Simulation summary

With r2SCAN, we obtain for potarite (PdHg) [P4/mmm] a hyperbolic window width ΔE of 0.00 eV, a metric chroma (C*) of 1, a L* of 76, a redness (a*) of -1, a b* color value (+ yellow, − blue) of 0.00 and a lowest plasma energy ħω_p over all polarisations of 5.97 eV. With SevenNet-0 (machine-learned potential), we obtain for Mo3ZrN4 [No. 187] a Hill-averaged shear modulus GH of 53.05 GPa, an E_VRH of 150.2 GPa, an elastic stiffness constant C11 of 339.4 GPa, an elastic stiffness constant C12 of 256.7 GPa, an elastic stiffness constant C13 of 262.8 GPa and an elastic stiffness constant C33 of 442.3 GPa. Calculations on RbAgCl2 [R-3m] with r2SCAN+rVV10 yield a magnetization M of 0.00 μ_B/atom. Calculations on TiNbS4 [C2/m] with r2SCAN+rVV10 yield a formation enthalpy of -1.35 eV atom⁻¹. Calculations on TaNbRu2 [No. 123] with r2SCAN yield a product of resistivity and electron mean free path in the ab plane of 8.146 10⁻¹⁶ Ω m² and a c-axis resistivity–mean free path product of 7.688 10⁻¹⁶ Ω m². With PBEsol, we obtain for B2 cobalt aluminide [No. 221] a cell volume per atom of 11.2 Å^3/atom. With PBE, we obtain for the (110) surface of LiI [Fm-3m] (8.5 Å film) a calculated band gap of 3.80 eV. In the lab, bulk LiI (Fm-3m) shows a band gap of 6.0 eV. Calculations on a sheet of Hg2GeO4 [Fddd] (2 layers) with PET-OMAD-S+D3(BJ) (machine-learned potential) yield an energy of cleavage of 0.91 J m⁻².